Simulation summary

orthorhombic TlIn3Cu2Cl4Br4 [#38]
functional: DFT (PBEsol)
cell volume V: 699.8 Å³
number of formula units Z: 2
volume per atom: 24.99 Å³

HZO [#119]
functional: DFT (r2SCAN)
unit-cell volume (12 atoms): 170.2 Å³
volume per atom: 14.18 Å³